Simulation summary

GGA-PBEsol run on CuGdO4Sr [I4mm] finished: unit cell volume = 172.2 Å³, number of formula units Z = 2
GGA-PBEsol run on ordered Zr0.5Ti0.5Ge [Pmmn] finished: cell volume V (8 atoms) = 137.7 Å³
rev-vdW-DF2 run on MgPt2Si2 [C2/m] finished: unit cell volume (10 atoms) = 168.1 Å³
GGA-PBEsol run on Li3In3Rh4F24 [R-3] finished: volume of the unit cell (hexagonal axes) = 1223 Å³, number of formula units Z = 3, volume per atom = 11.99 Å³
GGA-PBE run on Hg2SeTe [R3m] finished: volume of the unit cell (hexagonal axes) = 404.4 Å³, number of formula units Z = 3
r²SCAN run on Ge3Mg2O8 [P63mc] finished: unit cell volume (26 atoms) = 267.0 Å³, volume per atom = 10.27 Å³
r2SCAN+rVV10 run on AcCs2ScTe4 [P2/m] finished: unit cell volume = 325.7 Å³, number of atoms in the cell = 8
HSE run on CsNaS2Zn [C2/c] finished: cell volume = 534.2 Å³, number of atoms in the cell = 20, volume per atom = 26.71 Å³
r²SCAN run on SrReTeO6 [P312] finished: volume of the conventional unit cell = 132.9 Å³, number of atoms in the cell = 9
r²SCAN run on Ni2Pt [C2/m] finished: unit cell volume (12 atoms) = 148.0 Å³
MACE-MPA-0 (machine-learned potential) run on Ag2AsBaBi [P4/nmm] finished: conventional cell volume = 269.5 Å³, number of atoms in the cell = 10
r2SCAN+rVV10 run on K2MoSe4 [Pnma] finished: conventional cell volume (Z = 4) = 862.7 Å³